Computed values

Formula; Space group; Functional; Result
CoNiW2P4; P-3m1; SevenNet-l3i5 (machine-learned potential); "conventional cell volume 107.5 Å³; number of formula units Z 1; volume per atom 13.44 Å³"
HfZrNi; Fmmm; r2SCAN; "conventional cell volume (24 atoms) 432.2 Å³; volume per atom 18.01 Å³"
CdZn3S4; P-4m2; Stillinger-Weber (force field); "conventional cell volume 167.6 Å³; number of formula units Z 1"
KSn2I5; I4/mcm; r2SCAN+rVV10; "conventional cell volume 1206 Å³; number of formula units Z 4; volume per atom 37.70 Å³"
Bi2FeInO6; R3; r2SCAN+U; "conventional cell volume (hexagonal axes) 406.2 Å³; number of atoms in the cell 30"
CaSc8SiS10; P1; r2SCAN; "conventional cell volume 408.8 Å³; number of atoms in the cell 20; volume per atom 20.44 Å³"
Ti5Ru3; P4/mmm; r2SCAN; conventional cell volume (Z = 1) 119.6 Å³
W7Cr; C2/m; r2SCAN; "conventional cell volume 243.8 Å³; number of atoms in the cell 16"